First-principles data

## Ge2Si2Ti3V (space group Pm)
DFT (PBEsol) results
calculated energy band gap: 0.00 eV

## Co4Ge4TaV3 (space group Pm)
DFT-LDA results
remark: doubtful: it includes the strain energy of another functional's geometry
formation enthalpy: -0.38 eV atom⁻¹

## MnNb (space group Pm-3m)
DFT (r2SCAN) results
DOS within ~0.2 eV of EF: 0.299 states/eV per atom
average Fermi velocity: 7.049 10⁵ m/s
modulus of rigidity (Hill average): 107.7 GPa
Young's modulus E in the Hill approximation: 280.1 GPa
second-order elastic constant C11: 459.5 GPa
second-order elastic constant C12: 120.4 GPa

## F7Tl4V (space group C2/m)
r²SCAN+U results
slope of Eg versus pressure: 6.3 meV/GPa
calculated derivative of the band gap with respect to ln V: -0.16 eV
calculated change in the smallest direct energy gap per unit volumetric strain: -0.16 eV
fractional change in magnetic moment per fractional change in volume: 0.02
hydrostatic bulk modulus: 25.8 GPa

## CoNiSc2 (space group P4/mmm)
DFT (r2SCAN) results
magnetic moment per atom: 0.19 Bohr magnetons per atom

## Bi2InTlZn2 (space group Cm)
DFT-LDA results
remark: doubtful: it includes the strain energy of another functional's geometry
formation enthalpy: 0.13 eV atom⁻¹

## TiW7 (space group P4/mmm)
PBEsol + spin-orbit coupling results
median phonon energy weighted by contribution to the resistivity at 77 K: 20 meV

## (010)-oriented IrNi5 surface (space group Amm2), 7.6 Å film
DFT (r2SCAN) results
work function φ: 4.47 eV

## AuBiSe3Sr (space group P21/m)
r²SCAN+rVV10 results
density of states at the Fermi level with spin-orbit coupling: 0.08 per eV per atom

## CaPdSi2Zn (space group I-4m2)
DFT (r2SCAN) results
bulk modulus B: 100 GPa

## LaMn2Rh3 (space group P6/mmm)
DFT (r2SCAN) results
unscreened plasma energy of the conduction electrons: 3.32 eV
lowest principal unscreened plasma frequency: 2.92 eV
lowest plasmon energy: 9.55 eV
plasmonic quality factor −ε1/ε2 at 633 nm: 0.27
solar absorptance at zero transmittance: 37 %
visible light transmittance of a 10 nm film: 23 %

## Ba2Hf2O7Sr (space group I4/mmm), hole carriers
HSE06 + spin-orbit coupling results
S at carrier concentration 1e+18 cm⁻³ and T = 600 K: 839 uV/K
S at carrier concentration 1e+19 cm⁻³ and T = 600 K: 641 uV/K
S at carrier concentration 1e+20 cm⁻³ and T = 600 K: 443 uV/K
S at carrier concentration 1e+21 cm⁻³ and T = 600 K: 247 uV/K